In experiments on Zn2P2S6 (C2/m), the density is 3.207 g/cm³ (monoclinic, calculated from lattice parameters, X-ray). r2SCAN+rVV10 predicts that zinc hexathiohypodiphosphate (C2/m) has an energy above hull of 0.0 meV/atom, a cohesive energy of 3.42 eV/atom and a density of 3.23 g/cm³.
HSE gives TlAcI (R3̄m) a theoretical layer band gap of 0.80 eV.
r²SCAN predicts that Ca2YBiO6 (R3) (remark: signs depend on the cell's orientation) has an ions' part of the Pockels coefficient (r33) of 1.34 pm/V, an ions' part of the Pockels coefficient (r22) of -0.74 pm/V, an ions' part of the Pockels coefficient (r13) of -1.46 pm/V, an ions' part of the Pockels coefficient (r51) of -0.40 pm/V, an ions' part of the Pockels coefficient (r11) of 0.02 pm/V and an ions' part of the Pockels coefficient (r41) of 0.23 pm/V.
r2SCAN+rVV10 with HSE06 band edges predicts that CdS(110) (F4̄3m) on a Dy₂O₃(110) (Ia3̄) substrate (remark: 4f levels left out) has a valence offset (film less substrate) of 1.01 eV and a conduction offset (film less substrate) of -2.37 eV.
r2SCAN+rVV10 predicts that KCa₄Co₈GaGe₇ (I4mm) has an exfoliation energy of 31.7 meV/Å² and an exfoliation energy without the dispersion term of 22.2 meV/Å².
r²SCAN gives CaPd₃Pt₂ (P6/mmm) a states at Fermi level with spin-orbit coupling of 0.80 per eV per atom.
r²SCAN predicts that K₃ReO₅ (P3₁21) has an energy above hull of 0.0 meV/atom, a cohesive energy of 4.69 eV/atom, a density of 4.10 g/cm³ and a formation energy with spin-orbit coupling of -1.982 eV/atom.
r2SCAN+SOC predicts that a Se_Te center in La₂BiTe (R3̄m) (1/7 substitution) has a density of states within about 0.4 eV of the Fermi level of 0.474 states/eV per atom.
r2SCAN+rVV10 gives KLiPu₂Cl₈ (P2/m) an energy above hull of 94 meV/atom, a cohesive energy of 4.04 eV/atom, a density of 3.95 g/cm³ and a formation energy with spin-orbit coupling of -2.319 eV/atom.
r²SCAN predicts that LaSc₂Pt₄Al (R3̄m) has a states at the Fermi level per eV per atom of its element (La 5d) of 1.15, a states at the Fermi level per eV per atom of its element (La 4f) of 0.098, a states at the Fermi level per eV per atom of its element (Sc 3d) of 0.98, a states at the Fermi level per eV per atom of its element (Pt 5d) of 0.16 and a states at the Fermi level per eV per atom of its element (Al 3p) of 0.76.
r²SCAN gives LaCu₂SiP (I4mm) a quadrupole coupling size (Cu) of 7.15 MHz, a highest NQR line (Cu) of 3.69 MHz, a field gradient Vzz (Si) of 4.80 ×10²¹ V/m², a field gradient's asymmetry (Si) of 0.00, a field gradient Vzz (P) of 5.38 ×10²¹ V/m² and a field gradient's asymmetry (P) of 0.00.
r2SCAN + spin-orbit coupling predicts that hole carriers in SnSb₂Te₄ (R3̄m) (remark: The undoped crystal's own electrons and holes change the coefficient by 10 μV/K or more up to 10¹⁸ per cm³ at 300 K, up to 10¹⁹ at 600 K and up to 10²⁰ at 900 K, and the second set's often at heavier doping and lower temperature too. Those values hang on the gap, and on giving electrons and holes the same relaxation time. r2SCAN usually makes a gap too narrow. HSE06 gives these bands a gap of 0.12 eV) has a highest power factor over relaxation time (300 K) of 27 ×10¹⁰ W/(m K² s), a highest power factor over relaxation time (600 K) of 55 ×10¹⁰ W/(m K² s) and a highest power factor over relaxation time (900 K) of 78 ×10¹⁰ W/(m K² s).